Computed values

Formula & Space group & Theory & Remark & Result \\
\hline
NbMo3Tc3 & P-6m2, #187 & r2SCAN+rVV10 & - & volume of the unit cell 109.5 Å³; number of formula units Z 1 \\
Y2Mg10CuSi & P4/nmm, #129 & r2SCAN meta-GGA & - & cell volume (Z = 2) 618.0 Å³ \\
BaSc2OF6 & Amm2, #38 & r2SCAN meta-GGA & - & volume of the conventional unit cell (Z = 2) 280.8 Å³; volume per atom 14.04 Å³ \\
MgPt6B3 & Cm & r2SCAN meta-GGA & - & volume of the conventional unit cell (Z = 2) 273.6 Å³; volume per atom 13.68 Å³ \\
Nb2O5 & Fdd2, #43 & r2SCAN meta-GGA & doubtful: it relaxed to a cell whose proportions differ from the given one's by over 8% & cell volume V 1263 Å³; number of formula units Z 8; volume per atom 22.56 Å³ \\
Li4Lu2HfPt9Be38 & P3m1, #156 & r2SCAN meta-GGA & - & cell volume V 543.2 Å³; number of atoms in the cell 54; volume per atom 10.06 Å³ \\
cubic CaTiO3 & Pm-3m & MACE-MPA-0+D3(BJ) (machine-learned potential) & - & cell volume 57.67 Å³; number of atoms in the cell 5 \\
fluorite ZrO2 & - & GGA-PBEsol & - & unit cell volume 129.9 Å³; number of formula units Z 4; volume per atom 10.82 Å³ \\